DFT results

| Formula | Symmetry | Functional | Result |
|---|---|---|---|
| dhcp palladium | - | SevenNet-l3i5 (machine-learned potential) | unit-cell volume (4 atoms) 61.99 Å³ |
| In₅As₂P₂Sb | No. 1 | PBEsol | unit-cell volume 279.9 Å³; number of atoms in the cell 10 |
| In₄NP₂Sb | No. 156 | r²SCAN | unit-cell volume 200.8 Å³; number of atoms in the cell 8; volume per atom 25.10 Å³ |
| La3Sn2Ge3 | Cmcm | r²SCAN+rVV10 | unit-cell volume 864.6 Å³; number of formula units Z 4 |